r2SCAN gives PaRhZn (space group P-6m2) a net magnetic moment of 0.00 μB/formula unit.